Calculated properties

* LiMgPdIn in F-43m: r2SCAN meta-GGA volume of the unit cell (16 atoms) 270.7 Å³
* RbAgSeTe2 in #15: DFT (PBEsol) volume of the unit cell (20 atoms) 632.4 Å³, volume per atom 31.62 Å³
* In2SnSbTe4 in #10: r2SCAN+rVV10 volume of the unit cell 246.4 Å³, number of atoms in the cell 8
* Cs3ZnCl5 in I4/mcm: DFT (PBEsol) volume of the unit cell (36 atoms) 1196 Å³
* Ge4SSe2Te in #6: rev-vdW-DF2 volume of the unit cell 194.2 Å³, number of formula units Z 1
* ordered Sc0.6Al0.4N in #139: DFT (PBEsol) volume of the unit cell (20 atoms) 203.5 Å³
* RaCrF6 (radium chromium fluoride) in #166: DFT (PBEsol) volume of the unit cell (hexagonal axes) 345.7 Å³, number of atoms in the cell 24
* Na3NbSe4 (sodium niobium selenide) in #215: r2SCAN+rVV10 volume of the unit cell (8 atoms) 352.2 Å³
* CaScAu2Ga2 intermetallic in #164: PET-OMAD-S (machine-learned potential) volume of the unit cell 118.4 Å³, number of formula units Z 1
* CaCdCu intermetallic in #129: MACE-MPA-0 (machine-learned potential) volume of the unit cell 140.9 Å³, number of atoms in the cell 6
* Co2Pd2Ni intermetallic in #107: r2SCAN meta-GGA volume of the unit cell (10 atoms) 124.8 Å³, volume per atom 12.48 Å³
* RbK2SbBr8 in #2: r2SCAN+rVV10 volume of the unit cell 413.5 Å³, number of formula units Z 1, volume per atom 34.46 Å³
* chalcopyrite zinc germanium arsenide: SevenNet-l3i5 (machine-learned potential) volume of the unit cell 377.1 Å³, number of atoms in the cell 16
* TcIr4PtBe4 intermetallic in #123: DFT (PBEsol) volume of the unit cell (10 atoms) 114.2 Å³
* AlNb2C (aluminum niobium carbide) in #8: r2SCAN meta-GGA volume of the unit cell (8 atoms) 116.4 Å³
* RbCeSn2Br8 (rubidium cerium tin bromide) in #2: r2SCAN+U volume of the unit cell (12 atoms) 468.1 Å³, volume per atom 39.01 Å³
* Ga4InN5 (gallium indium nitride) in #166: MACE-MPA-0 (machine-learned potential) volume of the unit cell (hexagonal axes) 310.2 Å³, number of formula units Z 3
* Sc3Zr3Ni2 intermetallic in #8: r2SCAN meta-GGA volume of the unit cell 325.0 Å³, number of atoms in the cell 16
* PbZn26S27 (lead zinc sulfide) in #216: r2SCAN meta-GGA volume of the unit cell 4331 Å³, number of atoms in the cell 216, volume per atom 20.05 Å³
* tantalum nitride in #194: PET-MAD-S 1.6 (machine-learned potential) volume of the unit cell (Z = 2) 42.97 Å³
* RuAsTe in P21/c: DFT (PBEsol) volume of the unit cell 233.5 Å³, number of formula units Z 4
* copper iron sulfide in #122: RPBE volume of the unit cell (16 atoms) 300.2 Å³
* CdPbAsSb in #8: r2SCAN meta-GGA volume of the unit cell 263.9 Å³, number of formula units Z 2
* CaIrNiP2 (calcium iridium nickel phosphide) in #119: DFT (PBEsol) volume of the unit cell 147.9 Å³, number of formula units Z 2